Computed values

According to HSE06, monoclinic CdMgSSe2TeZn2 (Pm) has a mean distance from S to its 4 nearest neighbours of 2.484 Å and a mean distance from Te to its 4 nearest neighbours of 2.674 Å.